DyAl2 (Fd-3m) by phonons alone in PBEsol, at 300 K → electronic mean free path ℓ at T = 300 K 4.8 nm